Simulation summary

SevenNet-0 (machine-learned potential) gives AgNaNiF₄ [#107] a volume of the conventional unit cell of 194.0 Å³ and a number of atoms in the cell of 14.
MACE-MPA-0 (machine-learned potential) gives TiNi2Au [Fm-3m] a cell volume (Z = 4) of 219.6 Å³.
LAK predicts that hexagonal GeO₂ has a unit-cell volume of 124.5 Å³ and a number of atoms in the cell of 9.
SevenNet-l3i5 (machine-learned potential) gives Sb₂TeO₆ [#68] a conventional cell volume of 503.0 Å³, a number of atoms in the cell of 36 and a volume per atom of 13.97 Å³.
r2SCAN+rVV10 gives RbYbFeSe₃ [#63] a cell volume V of 665.5 Å³ and a number of formula units Z of 4.
r2SCAN+rVV10 predicts that HgInGa3As4S [R3m] has a conventional cell volume (hexagonal axes, Z = 3) of 725.1 Å³ and a volume per atom of 24.17 Å³.
HSE06 gives RbCsHg₂As₂ [#164] a unit-cell volume of 205.2 Å³, a number of atoms in the cell of 6 and a volume per atom of 34.19 Å³.
r2SCAN gives Sc₄BiTe₂Se [#139] a unit-cell volume (16 atoms) of 396.9 Å³.
PET-OMat-S (machine-learned potential) predicts that marcasite-type NiSe2 [Pnnm] has a conventional cell volume of 108.5 Å³ and a number of formula units Z of 2.
r2SCAN predicts that TiSnF₆ [#1] has a volume of the conventional unit cell of 115.5 Å³, a number of atoms in the cell of 8 and a volume per atom of 14.44 Å³.
HSEsol predicts that V₆WSi [#200] has a unit cell volume (Z = 1) of 104.0 Å³.
PBEsol predicts that LaCuGa₃ [#107] has a volume of the unit cell of 187.7 Å³ and a number of formula units Z of 2.
r2SCAN predicts that MgAu₂Al [#225] has a cell volume V of 266.6 Å³ and a number of formula units Z of 4.
r2SCAN predicts that D019 TiCo₃ [#194] has a cell volume of 93.12 Å³ and a number of formula units Z of 2.
r2SCAN predicts that MgAg2ZnGa2 [P21/m] has a unit cell volume (12 atoms) of 218.9 Å³.
r2SCAN+rVV10 predicts that pyrochlore Bi₂Sn₂O₇ has a volume of the unit cell (88 atoms) of 1190 Å³.